Computed values

With r2SCAN+rVV10, we obtain for PtHo7I12 [R-3, no. 148] an elastic modulus c15 of -1.3 GPa.
With r2SCAN+U, we obtain for MnVP4O14 [P1, no. 1] an elastic modulus c45 of 17.9 GPa, an elastic modulus c46 of -3.5 GPa and an elastic modulus c56 of 1.3 GPa.